{"formula": "BiPSe₃", "sg": "P2₁/m", "xc": "PBEsol", "cell volume (10 atoms) [Å³]": 244.5, "volume per atom [Å³]": 24.45}